Calculated properties

* Ca2P2S6 [#14]: r2SCAN meta-GGA phonon cutoff frequency 625 cm⁻¹, maximum longitudinal phonon frequency at the Gamma point 625 cm⁻¹, phonon band centre 257 cm⁻¹, first-moment Debye temperature 493 K, widest gap in the phonon density of states 105 cm⁻¹, E_ZPE 47.8 meV/atom
* Li2MoO3(TeO3) [P21/c]: r2SCAN meta-GGA phonon cutoff frequency 951 cm⁻¹, maximum longitudinal phonon frequency at the Gamma point 951 cm⁻¹, phonon band centre 379 cm⁻¹, first-moment Debye temperature 726 K, widest gap in the phonon density of states 58 cm⁻¹, E_ZPE 70.4 meV/atom